Computed values

[DFT (r2SCAN)] W3IrB3 (Cmcm): small-sphere absorption in water over the 400–700 nm range = 12 μm²/μm³, small-sphere absorption in water over the 700–1350 nm range = 3.4 μm²/μm³
[DFT (r2SCAN)] Mo₃Co/a-SiO₂ (remark: a learned potential made the glass): effective gate work function φm,eff = 4.137 eV, Φm of the separated electrode = 4.034 eV
[DFT (PBEsol)] CsRb₂InBr₃Cl (Pm): mean atomic volume = 39.2 Å³/atom
[DFT (PBEsol)] ScZr₂In₃ (Cmmm), (010) plane strained biaxially by -3.6%: mean atomic volume = 20.5 Å³/atom
[DFT (PBEsol)] AgCuGa (P6̄m2), In_Ga center, 1 of 12 replaced: ΔE_sub = 0.40 eV
[r²SCAN+rVV10] chalcopyrite AgGaTe₂, (110) face: surface electron affinity χ from a semilocal functional = 4.36 eV, surface ionization potential (semilocal DFT) = 5.12 eV
[DFT (r2SCAN)] K₂H₂S (I4/mmm): electron DOS effective mass = 1.3 m_0, CB effective density of states at room temperature = 3.7e+19 per cm³, energy distance from the lowest conduction band to the next = 1.64 eV, mh = 4.0 m_0, DOS effective mass m*_DOS (holes) = 6.4 m_0, effective DOS Nv (T = 300 K) = 4.1e+20 per cm³
[DFT (r2SCAN)] Y₃RuO₇ (Amm2): elastic tensor component C44 = 87.7 GPa, elastic tensor component C55 = 74.5 GPa, elastic tensor component C66 = 106 GPa
[DFT (r2SCAN)] Sr4Mg3Rh2 (C2/m): elastic tensor component C46 = -5.3 GPa
[DFT (r2SCAN)] RhPt₁₂Ga₃ (P4/mmm): net magnetization = 0.11 T, degree of spin polarisation at the Fermi energy = -14 %
[hybrid DFT (HSE06)] Cs₃SrAs₂O₆ (P3̄m1): computed band gap in one spin channel = 4.83 eV
[DFT (r2SCAN)] MgMnSn (P4/nmm): formation energy per atom = -0.17 eV atom⁻¹
[DFT (r2SCAN)] Ca3Ag2AuIn3 (P-62m): Vzz at the Ca nucleus = 0.25 ×10²¹ V/m², quadrupole asymmetry parameter for calcium = 0.31, size of the Ca NMR quadrupolar coupling CQ = 0.244 MHz, highest pure quadrupole resonance frequency of calcium = 0.052 MHz, Vzz at the Ag nucleus = 11.8 ×10²¹ V/m², quadrupole asymmetry parameter for silver = 0.00
[DFT (r2SCAN)] ScMgInGa (Pmmm): small-sphere absorption in water over the 400–700 nm range = 14 μm²/μm³, small-sphere absorption in water over the 700–1350 nm range = 4.4 μm²/μm³
[SevenNet-l3i5 (machine-learned potential)] MgHfRhGa (F4̄3m): mean atomic volume = 17.2 Å³/atom
[rVV10] CdNS₃ (R3̄): mean atomic volume = 19.0 Å³/atom
[DFT (r2SCAN)] Ti₃AlC (Pm3̄m): mean Ti Bader volume = 11.2 Å3, mean Al Bader volume = 24.7 Å3, mean C Bader volume = 14.0 Å3
[r²SCAN+rVV10] PbPdBr₅ (C2/c): Pb 6s orbital occupancy per atom = 2.0, Pb 6s-band center vs. VBM (occupied states) = -7.29 eV, Pb 6p orbital occupancy per atom = 1.3, Pd 4d orbital occupancy per atom = 8.7, Pd 4d-band center vs. VBM (occupied states) = -3.37 eV, Br 4p orbital occupancy per atom = 5.3
[r²SCAN+rVV10] KCeSiS₄ (P2₁/m): dE_g/dP = -19.5 meV/GPa, computed band-gap deformation potential dE_g/d ln V = 0.55 eV, computed rate of change of the minimum vertical gap with the natural logarithm of volume = 0.56 eV, normalized volume derivative of the magnetic moment, (V/M)(dM/dV) = 0.04, bulk modulus of elasticity = 27.9 GPa
[DFT (r2SCAN)] NbAs (I41md), neutral Nb vacancy, Nb-rich: formation energy E_f = 3.64 eV
[DFT (r2SCAN)] Mg7Si2O8(OH)6 (P63), at 300 K: lattice thermal conductivity along the a axis = 4.2 W/m·K, phonon thermal conductivity along b = 4.2 W/m·K, c-axis lattice thermal conductivity = 5.2 W/m·K
[DFT (r2SCAN)] Ba₂InBi₃ (Pnma), (210) face: surface energy σ = 0.37 J m⁻²
[DFT (r2SCAN)] amorphous Co₆₉Nb₁₇Si₁₄ (at.%) (remark: a learned potential made the glass): mass density = 8.33 g/cc
[DFT (r2SCAN)] Ta₈CuRuRh₂ (I4/mmm), lattice parameters set to Zr₈CuRuRh₂ values: average nearest-neighbor distance ⟨dNN⟩ = 2.890 angstrom, average distance from the Ta site to its 14 nearest neighbors = 3.127 angstrom